Simulation summary

We ran r2SCAN+rVV10 on Y5Sb4Se (Immm, no. 71) and found that its interband ε2 (0.5 eV) is 2.1, its interband ε2 (0.75 eV) is 0.99, its interband ε2 (1 eV) is 1.7, its interband ε2 (1.25 eV) is 5.5, its interband ε2 (1.5 eV) is 6.6 and its interband ε2 (2 eV) is 10.